compound  symmetry  method  result
Sc$_{2}$CuGa$_{3}$  P3m1, no. 156  DFT (r2SCAN)  calculated density 5.83 g cm⁻³; ΔE vs. competing phases -19 meV per atom; N(E$_{F}$) 0.17 per eV per atom
LaLuS$_{3}$  P2$_{1}$/m, no. 11  DFT (PBE)  calculated density 5.502 g cm⁻³; average distance from each atom to its closest neighbor 2.737 Å; lattice parameter along the a axis 6.887 Å; b 4.254 Å; c-axis lattice parameter 8.484 Å; d$_{avg}$ (S site to first-shell neighbours) 2.791 Å
MoBeB$_{2}$  R-3m, no. 166  DFT (PBE)  calculated density 6.21 g cm⁻³; ΔE vs. competing phases 288 meV per atom; cohesive energy (E$_{coh}$) 5.69 eV/atom; N(E$_{F}$) 0.32 per eV per atom
VSi$_{2}$O$_{6}$  P-1, no. 2  r2SCAN+rVV10  calculated density 3.09 g cm⁻³; ΔE vs. competing phases 32 meV per atom; cohesive energy (E$_{coh}$) 6.42 eV/atom
Li$_{2}$Ag$_{2}$Sn  R3m, no. 160  DFT (r2SCAN)  calculated density 6.60 g cm⁻³; cohesive energy (E$_{coh}$) 2.67 eV/atom; N(E$_{F}$) 0.242 per eV per atom
CaNiGe  Pnma  r2SCAN+rVV10  calculated density 5.39 g cm⁻³; cohesive energy (E$_{coh}$) 4.28 eV/atom; N(E$_{F}$) 0.62 per eV per atom
CsCaGeSe3  P-31m  DFT (PBE)  calculated density 3.93 g cm⁻³; cohesive energy (E$_{coh}$) 3.53 eV/atom
Li$_{2}$ZnH$_{4}$  Fd-3m, no. 227  DFT (r2SCAN)  calculated density 2.30 g cm⁻³; cohesive energy (E$_{coh}$) 2.25 eV/atom
Lu$_{6}$NiGa$_{2}$  Immm, no. 71  DFT (r2SCAN)  calculated density 9.83 g cm⁻³; ΔE vs. competing phases 18 meV per atom; cohesive energy (E$_{coh}$) 4.47 eV/atom; N(E$_{F}$) 0.66 per eV per atom
CrMoO$_{3}$  R3c, no. 161  DFT (r2SCAN)  calculated density 6.14 g cm⁻³; ΔE vs. competing phases 133 meV per atom; cohesive energy (E$_{coh}$) 5.56 eV/atom
SrCaLa  P-3m1, no. 164  DFT (r2SCAN)  calculated density 3.25 g cm⁻³; cohesive energy (E$_{coh}$) 2.54 eV/atom
SbBr$_{4}$Cl  Pmmn, no. 59  r2SCAN+D4  calculated density 3.69 g cm⁻³